Calculated properties

Formula  Symmetry  Functional  Result
rhombohedral Ga4B3Sb7  R3, No. 146  r2SCAN  unit cell volume (hexagonal axes, Z = 3) 998.1 Å³; volume per atom 23.77 Å³
rhombohedral Si2O3NH  R-3m, No. 166  r2SCAN+rVV10  unit cell volume (hexagonal axes) 2412 Å³; number of formula units Z 18; volume per atom 19.14 Å³
AuBe5-type ZrNi5  F-43m, No. 216  SevenNet-l3i5 (machine-learned potential)  unit cell volume (24 atoms) 300.4 Å³
hexagonal trinickel silicide  P63/mmc, No. 194  GFN1-xTB (tight binding)  unit cell volume (8 atoms) 100.8 Å³
BaSr3Ga4In4  Pm  r2SCAN  unit cell volume 328.1 Å³; number of atoms in the cell 12
Sm3Co6Sn5  Immm  PBE  unit cell volume (28 atoms) 530.9 Å³
tetragonal Nb3VIr4  I4/mmm, No. 139  r2SCAN  unit cell volume (Z = 2) 245.8 Å³
orthorhombic Ca2Zn3  Immm, No. 71  MACE-MPA-0 (machine-learned potential)  unit cell volume 231.0 Å³; number of formula units Z 2
Sr2RhSe3F  Pc  r2SCAN  unit cell volume 1328 Å³; number of atoms in the cell 56
Si2O3(SO4)  C2  HSE06  unit cell volume (Z = 2) 299.4 Å³
Cs6Pd5Se12  P-1  r2SCAN+rVV10  unit cell volume 742.2 Å³; number of formula units Z 1
monoclinic Ca3Y2GeS4  Cm, No. 8  r2SCAN  unit cell volume 468.4 Å³; number of atoms in the cell 20
orthorhombic LiCd2GaSe2S2  Fmm2, No. 42  MACE-MPA-0 (machine-learned potential)  unit cell volume (Z = 4) 807.0 Å³
NaCuS  Cmcm  r2SCAN  unit cell volume 210.9 Å³; number of formula units Z 4
NaBaRhH6  F-43m  r2SCAN  unit cell volume 470.2 Å³; number of atoms in the cell 36
orthorhombic U2Ni3Si6  Cmmm, No. 65  r2SCAN  unit cell volume 337.7 Å³; number of atoms in the cell 22